DFT results

At the PBE0 level, nitrogen at the oxygen position complexed with aluminum at the magnesium position in B1 magnesium oxide (remark: Al_Mg–N_O(+4) may not be converged) shows a binding energy (positive if they attract) (Al_Mg(+1) + N_O(+3) → Al_Mg–N_O(+4)) of -0.60 eV.

According to r2SCAN+rVV10 with HSE06 band edges, Fm-3m Pd(100) on Fd-3m ZnGa2O4(100) (remark: this method failed a lab check: a barrier's change between two metals on one substrate) has a hole barrier of 3.10 eV.

According to r2SCAN + spin-orbit coupling, Ba2Cu2HfSe5 in C2/m (remark: The undoped crystal's own electrons and holes change the coefficient by 10 μV/K or more up to 10¹⁸ per cm³ at 300 K, up to 10¹⁹ at 600 K and up to 10²⁰ at 900 K, and the second set's often at heavier doping and lower temperature too. Those values, of which some even have their sign reversed, hang on the gap, and on giving electrons and holes the same relaxation time. r2SCAN usually makes a gap too narrow. HSE06 gives these bands a gap of 0.67 eV) has a undoped conductivity over relaxation time (300 K) of 0.029 ×10¹⁸ per Ω m s, a undoped conductivity over relaxation time (600 K) of 0.55 ×10¹⁸ per Ω m s and a undoped conductivity over relaxation time (900 K) of 2.0 ×10¹⁸ per Ω m s.

According to Stillinger-Weber (force field), ordered Cd0.75Zn0.25Te0.5Se0.5 in Cm, monoclinic (P1 ordering, 50% unlike pairs) has a volume of 29.3 Å³ per atom.

According to r²SCAN, La3ScSi2 in Immm has a mean interband ε2 from 800 to 2500 nm of 28.

According to r2SCAN+U, Ca2LuWO6 in C2/m has a mean electron effective mass of 1.20 electron masses.

At the SevenNet-l3i5 (machine-learned potential) level, L12 Fe3Ge shows a lowest optical phonon at the zone centre (negative if imaginary) of 122.1 cm⁻¹.

At the r²SCAN level, AuFeRh in Cmcm, orthorhombic shows a states at the Fermi level of 0.46 per eV per atom.

At the rVV10 level, MgRhNiIn in F-43m shows a formation energy of -0.34 eV per atom.

At the r²SCAN level, CrRhTaTi in P4mm, tetragonal shows an electrons per atom (filled shells, Ti 3d) of 2.8, a band centre from the Fermi level (filled shells, Ti 3d) of -2.04 eV, an electrons per atom (filled shells, Ta 5d) of 3.9, a band centre from the Fermi level (filled shells, Ta 5d) of -2.84 eV, an electrons per atom (filled shells, Cr 3d) of 5.3 and a band centre from the Fermi level (filled shells, Cr 3d) of -1.50 eV.

At the MACE-MPA-0 (machine-learned potential) level, ordered Ga0.5Al0.5As0.25Sb0.75 in C2, monoclinic shows a lowest optical phonon at the zone centre (negative if imaginary) of 65.88 cm⁻¹.

According to HSE06 + spin-orbit coupling, holes in MgHfWO6 in P42nm has a Seebeck coefficient at 600 K (doping 1e+18 per cm³) of 670 μV/K, a Seebeck coefficient at 600 K (doping 1e+19 per cm³) of 472 μV/K, a Seebeck coefficient at 600 K (doping 1e+20 per cm³) of 277 μV/K and a Seebeck coefficient at 600 K (doping 1e+21 per cm³) of 106 μV/K.

At the RPBE level, the orthorhombic GdO3V (121) surface shows an adsorption energy of CO by RPBE of -0.739 eV.

According to r²SCAN, CaC2-type barium peroxide has a hole mass (harmonic mean over directions) of 2.867 m_e.

According to r2SCAN+rVV10, La3SbSe2 in Immm, orthorhombic has a resistivity times mean free path along worst axis of 19.2 ×10⁻¹⁶ Ω m².

According to r²SCAN, Be2Cu2O5 in Pm, monoclinic has a density of 3.95 g/cm³, an energy above competing phases of 174 meV/atom, a cohesive energy of 4.79 eV/atom and a states at Fermi level of 0.26 per eV per atom.

According to r2SCAN+rVV10, Cl2OSe in P2_1/c, monoclinic has a field gradient Vzz (Se) of -33.7 ×10²¹ V/m², a field gradient's asymmetry (Se) of 0.20, a field gradient Vzz (O) of 12.8 ×10²¹ V/m², a field gradient's asymmetry (O) of 0.20, a quadrupole coupling size (O) of 7.92 MHz and a highest NQR line (O) of 2.36 MHz.

At the r²SCAN level, MgPdTiZn in F-43m, cubic shows an interband ε2 (0.5 eV) of 34, an interband ε2 (0.75 eV) of 72, an interband ε2 (1 eV) of 51, an interband ε2 (1.25 eV) of 28, an interband ε2 (1.5 eV) of 22 and an interband ε2 (2 eV) of 14.

According to r²SCAN, AlCuIr2Zn2Zr3 in Amm2, orthorhombic has a formation energy of -0.70 eV per atom.

At the r²SCAN level, LaCuO2 in P63/mmc shows a strongest Raman line of 333 cm-1, a strongest Raman line percent of area of 45, a strongest Raman line efficiency of 200 ×10⁻⁹ per cm per sr, a total Raman efficiency of 440 ×10⁻⁹ per cm per sr and a mean electronic permittivity of 4.57.

According to r²SCAN, Ga2GePdSr in Imm2, orthorhombic has an absorption of a small sphere in water (400 to 700 nm) of 14 μm²/μm³ and an absorption of a small sphere in water (700 to 1350 nm) of 7.3 μm²/μm³.

At the r2SCAN+rVV10 level, BiAlO3 (11-20) on top of CdP2 (100) shows a work of separation of 0.962 J/m², a shortest distance across of 2.21 Å and an interface dipole of 0.227 eV.

At the r²SCAN level, Zr2Ir3Si in R-3m shows a shear modulus of 112 GPa, a Young's modulus of 291 GPa, a Poisson ratio of 0.30, a density of 13.5 g/cm³, a hydrostatic bulk modulus of 242 GPa and a universal anisotropy index of 0.56.

At the r2SCAN with HSE06 band edges level, a selenium vacancy in ordered CuGaSe0.5S1.5 in C2, monoclinic (at the allowed chemical potentials that minimize its formation energy) shows a formation energy with Fermi level in mid gap of 1.78 eV.

At the r2SCAN+rVV10 shifted to the HSE06 gap level, BeIn2Se4 in I-42m, tetragonal shows a refractive index at 589 nm (across c) of 2.88 and a refractive index at 589 nm (along c) of 2.87.

According to r2SCAN with HSE06 band edges, a nitrogen-on-arsenic antisite in AsMg2N3 in Cmc2_1, orthorhombic has a zero phonon line (electron capture at charge +1) of 2.59 eV, a relaxation energy (electron capture at charge +1) of 0.71 eV, a mean phonon energy (electron capture at charge +1) of 73 meV, a classical barrier to nonradiative capture (electron capture at charge +1) of 1.25 eV, an emission peak if radiative (electron capture at charge +1) of 1.88 eV and an emission width at 300 K (electron capture at charge +1) of 0.57 eV.

According to rVV10, C8H6O4 in P-1 (at 4 GPa) has a lowest optical phonon at the zone centre (negative if imaginary) of 81.66 cm⁻¹.

According to TM, La2AlTe in P4/mmm has a volume of 32.5 Å³ per atom.

At the r2SCAN+rVV10 level, Fr2I6Ta in I4/mmm, tetragonal shows a nearest neighbours (Ta–I) of 2.77 Å and a nearest neighbours (Fr–I) of 4.06 Å.

At the r²SCAN level, the 99Ru Mössbauer parameters of NbRu3Ta2 in Pmma, orthorhombic shows a mean isomer shift against Ru metal of 0.01 mm/s.

At the r²SCAN level, Y2TaC2 in C2/c shows a unscreened plasma energy of free electrons of 2.45 eV, a least unscreened plasma energy over polarisations of 2.21 eV, a lowest plasmon of 15.52 eV, a sunlight absorbed by an opaque piece of 57 %, a daylight through a 10 nm film of 46 % and a width of hyperbolic range of 0.00 eV.

According to HSE06 + spin-orbit coupling, conduction electrons in Hf2N2S in P-3m1, trigonal has a Seebeck coefficient at 900 K (doping 1e+18 per cm³) of -594 μV/K, a Seebeck coefficient at 900 K (doping 1e+19 per cm³) of -396 μV/K, a Seebeck coefficient at 900 K (doping 1e+20 per cm³) of -207 μV/K and a Seebeck coefficient at 900 K (doping 1e+21 per cm³) of -67 μV/K.